Calculated properties

* FeNb2O6 (P42/mnm): DFT-PBEsol (remark: other calculations of this phase find no net moment) magnetic moment 4.00 μB per formula unit
* Fe5Rh intermetallic (C2/m, monoclinic): DFT-PBEsol magnetic moment 13.24 μB per formula unit